Calculated properties

Q: What does PET-OMat-S (machine-learned potential) give for NaRuFeP2 in C2?
A: The G_Hill is 67.24 GPa, the E_VRH is 163.6 GPa, the max. Γ phonon freq. (computed cell) is 412.9 cm^-1, the relative energy vs. I-4m2 ordering is -17.62 meV/atom, the isotropic Poisson ratio (VRH) is 0.217 and the polycrystalline longitudinal sound velocity is 5.839 km/s.

Q: What does r2SCAN+rVV10 give for C10H9BrN4S in P-1?
A: The electron effective mass m* along a direction tilted 21° from the reciprocal axis a* is 1.9 m0, the m_e* at 13° from [01−1] is 7.2 m0 and the m_e* at 28° from [011] is 41 m0.

Q: What does r2SCAN give for Au6ZnSn in C2/m?
A: The 450 nm reflectance is 58 %, the 550 nm reflectance is 71 %, the 633 nm reflectance is 76 % and the 650 nm reflectance is 77 %.

Q: What does r2SCAN give for CaSi7N10 in Pc?
A: The density is 2.94 g/cm^3, the energy relative to competing phases is 54 meV/atom and the energy of cohesion is 5.87 eV per atom.